DFT results

| Compound | Symmetry | Functional | Unit-cell volume (16 atoms) [Å³] |
|---|---|---|---|
| MoB | I41/amd, #141 | r²SCAN | 164.8 |